Calculated properties

hexagonal CaRh6Ge3Si (space group P-6m2) / DFT-r2SCAN / L* (CIELAB colour): 78 / redness (a*): 1 / CIELAB b*: 4 / C* (CIELAB color): 5
tetragonal MgTi2Ir2CuAl2 (space group P-4m2) / DFT-r2SCAN / L* (CIELAB colour): 79 / redness (a*): -4 / CIELAB b*: 7 / C* (CIELAB color): 8
Sc2Rh2O7 (space group Fd-3m) / DFT-r2SCAN / L* (CIELAB colour): 53 / redness (a*): -1 / CIELAB b*: -6 / C* (CIELAB color): 6
orthorhombic YPd2Ga3 (space group Cmcm) / DFT-r2SCAN / L* (CIELAB colour): 77 / redness (a*): 1 / CIELAB b*: 1 / C* (CIELAB color): 1
MgCoNiSn (space group F-43m) / DFT-r2SCAN / L* (CIELAB colour): 72 / redness (a*): 1 / CIELAB b*: -3 / C* (CIELAB color): 3
TiNbCP (space group P63mc) / DFT-r2SCAN / L* (CIELAB colour): 76 / redness (a*): -2 / CIELAB b*: 3 / C* (CIELAB color): 3
hexagonal V4AuGeN2 (space group P-6m2) / DFT-r2SCAN / L* (CIELAB colour): 81 / redness (a*): 0.00 / CIELAB b*: 8 / C* (CIELAB color): 8
monoclinic LaIr2Al3 (space group C2/m) / DFT-r2SCAN / L* (CIELAB colour): 79 / redness (a*): 2 / CIELAB b*: 7 / C* (CIELAB color): 8
Ca2Ni3Zn2 (space group C2/m) / DFT-r2SCAN / L* (CIELAB colour): 81 / redness (a*): 0.00 / CIELAB b*: 2 / C* (CIELAB color): 2
cubic PuGe3 (space group Pm-3m) / DFT-r2SCAN / L* (CIELAB colour): 86 / redness (a*): -1 / CIELAB b*: 4 / C* (CIELAB color): 4
tetragonal Pd2PtZn (space group P4/mmm) / DFT-r2SCAN / L* (CIELAB colour): 84 / redness (a*): 0.00 / CIELAB b*: 3 / C* (CIELAB color): 3
hexagonal TaRuBe (space group P-62m) / DFT-r2SCAN / L* (CIELAB colour): 80 / redness (a*): -1 / CIELAB b*: 3 / C* (CIELAB color): 3
hexagonal Pd6Ge2S (space group P-62m) / DFT-r2SCAN / L* (CIELAB colour): 80 / redness (a*): 3 / CIELAB b*: 4 / C* (CIELAB color): 5
tetragonal TiAgAl2 (space group P4/mmm) / DFT-r2SCAN / L* (CIELAB colour): 77 / redness (a*): 0.00 / CIELAB b*: 2 / C* (CIELAB color): 2
Ba3Zn3Bi (space group P63/m) / DFT-r2SCAN / L* (CIELAB colour): 72 / redness (a*): 1 / CIELAB b*: -5 / C* (CIELAB color): 5
BaCu2InSe4 (space group I-42m) / r2SCAN+rVV10 / L* (CIELAB colour): 58 / redness (a*): 5 / CIELAB b*: -6 / C* (CIELAB color): 7
tetragonal Y2CuAg (space group P4/mmm) / DFT-r2SCAN / L* (CIELAB colour): 71 / redness (a*): 3 / CIELAB b*: 6 / C* (CIELAB color): 7
rhombohedral Mn2Ru4GaGe (space group R-3m) / DFT-r2SCAN / L* (CIELAB colour): 79 / redness (a*): -1 / CIELAB b*: -1 / C* (CIELAB color): 1
cubic TiFe4Au (space group F-43m) / DFT-r2SCAN / L* (CIELAB colour): 81 / redness (a*): 0.00 / CIELAB b*: 4 / C* (CIELAB color): 4
orthorhombic PtSi (space group Cmcm) / DFT-r2SCAN / L* (CIELAB colour): 73 / redness (a*): 0.00 / CIELAB b*: -4 / C* (CIELAB color): 4
tetragonal Zr5TiPd4 (space group P4/mmm) / DFT-r2SCAN / L* (CIELAB colour): 80 / redness (a*): 2 / CIELAB b*: 13 / C* (CIELAB color): 13
rhombohedral Y8SiBi3Te4 (space group R-3m) / r2SCAN+rVV10 / L* (CIELAB colour): 66 / redness (a*): -2 / CIELAB b*: 5 / C* (CIELAB color): 5
orthorhombic Ca2Au3Al4Ge2 (space group Cmmm) / DFT-r2SCAN / L* (CIELAB colour): 70 / redness (a*): 11 / CIELAB b*: -1 / C* (CIELAB color): 11
SrMg3Rh (space group P21/m) / DFT-r2SCAN / L* (CIELAB colour): 83 / redness (a*): 2 / CIELAB b*: 2 / C* (CIELAB color): 3